{"compound": "CsSn₂Cl₅", "space_group": "I4/mcm", "system": "neutral V_Cl, site 16l at 0.16 0.66 0.37, Cl-rich", "method": "r2SCAN+rVV10", "formation energy of the unrelaxed defect [eV]": 3.50, "change in net magnetisation [μB]": 1}
{"compound": "ZrCoPtZn", "space_group": "F4̄3m", "method": "r2SCAN with spin–orbit coupling", "MAE/V [MJ/m³]": -3.65, "E_MAE [meV per magnetic atom]": -1.4}
{"compound": "CaAuBi", "space_group": "F-43m", "system": "dilute Si solute", "method": "r2SCAN+rVV10", "remark": "it replaces Bi; with a chemical potential of -0.56 eV for the replaced atom", "solution energy E_sol (elemental solute reference) [eV]": 0.02}
{"compound": "Sr₃Ni₆Sb₄P₂", "space_group": "Immm", "method": "DFT-r2SCAN", "unscreened intraband plasma energy [eV]": 3.26, "unscreened plasma energy (minimum over polarisation directions) [eV]": 1.90, "position of the lowest plasmon resonance [eV]": 15.08, "plasmonic quality factor −ε1/ε2 at 633 nm": 0.13, "solar absorptance αs (opaque) [%]": 47, "visible transmittance T_vis at a film thickness of 10 nm [%]": 38}
{"compound": "Y3Pd3Ga2", "space_group": "Cmcm", "method": "DFT-r2SCAN", "σ_abs/V for a small spherical nanoparticle in water at λ = 400–700 nm [μm²/μm³]": 27, "σ_abs/V for a small spherical nanoparticle in water at λ = 700–1350 nm [μm²/μm³]": 4.5}
{"compound": "CaMgGe", "space_group": "Pnma", "system": "Mgᵢ, in the growth that favours it most", "method": "r2SCAN with HSE06 band edges", "remark": "further charges may be stable", "formation energy at the VBM for charge state +2 [eV]": 2.64, "formation energy at the VBM for charge state +1 [eV]": 2.88, "formation energy at the VBM for charge state 0 [eV]": 3.16}
{"compound": "tavorite lithium iron sulfate fluoride", "space_group": "P1̄", "system": "at 300 K", "method": "r2SCAN+U", "frequency below which phonons contribute 50% of κL [cm^-1]": 58}
{"compound": "LaIn2Sn", "space_group": "P4/mmm", "method": "DFT-r2SCAN", "density of states at the Fermi energy [per eV per atom]": 0.49}
{"compound": "InIrS₃", "space_group": "I4₁/amd", "method": "DFT-HSE06", "calculated smallest direct gap [eV]": 1.73}
{"compound": "YHf2N3", "space_group": "I4/mmm", "method": "DFT-r2SCAN", "volume per atom [Å3/atom]": 12.4}
{"compound": "HgCd₂SeS₂", "space_group": "Cmc2₁", "system": "N_S", "method": "DFT-HSE06", "trap level Et − Ev (3+/2+) [eV]": 0.13, "trap depth Ec − Et (3+/2+) [eV]": 1.26}
{"compound": "ThTe2", "space_group": "Immm", "method": "DFT-HSE06", "calculated band gap [eV]": 0.00}
{"compound": "C₁₀H₈Br₂Cl₂CuN₂", "space_group": "P2₁/c", "method": "r2SCAN+rVV10", "average Bader volume per N atom [Å^3]": 12.2, "average Bader volume per H atom [Å^3]": 5.9, "average Bader volume per Cu atom [Å^3]": 11.6, "average Bader volume per C atom [Å^3]": 10.3, "average Bader volume per Br atom [Å^3]": 34.6, "average Bader volume per Cl atom [Å^3]": 32.0}
{"compound": "Cu₃Ni₄ZrO₁₂", "space_group": "Im3̄", "method": "DFT-r2SCAN", "mean Ni spin magnetic moment including the spin polarization it induces [μB]": 1.25}
{"compound": "Mg₂Ga₂O₃", "space_group": "C2/m", "method": "DFT-r2SCAN", "density [g/cm3]": 4.71, "decomposition energy (negative if stable) [meV per atom]": 63, "cohesive energy (E_coh) [eV/atom]": 4.67, "DOS(EF) [per eV per atom]": 0.05}
{"compound": "potassium yttrium double sulfate (KY(SO₄)₂)", "space_group": "P3̄", "method": "DFT-r2SCAN", "volume per atom [Å3/atom]": 15.6}
{"compound": "wurtzite zinc monoxide", "system": "Na_Zn–Mg_Zn", "method": "DFT-HSE06", "remark": "a level of Mg_Zn–Na_Zn(0) may be missing; shallow levels aren't counted", "most positive stable charge state [e]": 0}
{"compound": "TiSi₂ (001) [Cmcm]/ScVO₄ (101)", "method": "r2SCAN+rVV10 with HSE06 band edges", "remark": "this method failed a lab check: a barrier's change between two metals on one substrate", "electron barrier height [eV]": 0.28, "hole barrier height [eV]": 3.86}
{"compound": "LaHfZn₂", "space_group": "P4/mmm", "method": "DFT-r2SCAN", "mean net atomic charge of La from Bader analysis [e]": 1.02, "mean net atomic charge of Hf from Bader analysis [e]": 1.14, "mean net atomic charge of Zn from Bader analysis [e]": -1.08}
{"compound": "Sn₆Se₃S₂", "space_group": "C2/m", "method": "r2SCAN-L", "remark": "doubtful: it includes the strain energy of another functional's geometry", "formation energy referenced to the C2/m phases of Sn₆S₅ and Sn₆Se₅ [meV per atom]": -5.295}
{"compound": "WHfO₄", "space_group": "Imm2", "system": "on the lattice of WTiO4", "method": "DFT-PBEsol", "remark": "without LO-TO splitting", "top zone-centre optical mode [cm^-1]": 1009}
{"compound": "MnVF₆", "space_group": "P1̄", "method": "r2SCAN+U", "mh* at 18° from [11̄1̄] [m_0]": 4.4, "mh* at 22° from [111̄] [m_0]": 5.9, "mh* at 2° from [11̄1] [m_0]": 7.2}
{"compound": "Hg₂VO₃(AsO₄)", "space_group": "Cm", "method": "DFT-r2SCAN", "As quadrupolar coupling constant CQ (absolute value) [MHz]": 73.2, "highest zero-field quadrupole resonance frequency of the As nuclei [MHz]": 36.7}
{"compound": "KVCl₆(110) surface", "space_group": "F4̄3m", "system": "17.0 Å film", "method": "HISS", "surface ionization energy [eV]": 8.72}